First-principles data

r2SCAN+rVV10 run on Zn2NiAl2F14 (space group P-3) finished: unit cell volume = 233.5 Å³, number of atoms in the cell = 19
HSE run on MgSbF5 (space group P21/c) finished: unit cell volume = 395.6 Å³, number of formula units Z = 4
GGA-PBEsol run on Mo6IrPt (space group #200) finished: unit-cell volume = 121.4 Å³, number of formula units Z = 1
PET-OMat-S (machine-learned potential) run on fcc nickel finished: unit cell volume (4 atoms) = 43.06 Å³
r2SCANh run on Hf11TiN16 (space group #81) finished: unit cell volume (28 atoms) = 298.2 Å³
PET-OMat-S (machine-learned potential) run on RhCd2Zn3 (space group #123) finished: unit cell volume (6 atoms) = 102.1 Å³
MS2 run on ScIr2Ga (space group #225) finished: cell volume (Z = 4) = 237.8 Å³
r2SCAN+rVV10 run on AgRuF7 (space group #4) finished: unit cell volume (18 atoms) = 248.2 Å³
r²SCAN run on Lu3AuN (space group Pm-3m) finished: unit cell volume = 97.35 Å³, number of formula units Z = 1
r2SCAN+rVV10 run on Mg3Mn2(CN2)5 (space group #12) finished: unit cell volume (Z = 2) = 436.4 Å³
r2SCAN+rVV10 run on Cs3Mg2PaS6 (space group C2/m) finished: unit cell volume (Z = 2) = 640.1 Å³
rev-vdW-DF2 run on Mo2P (space group I4/mcm) finished: volume of the conventional unit cell = 169.2 Å³, number of atoms in the cell = 12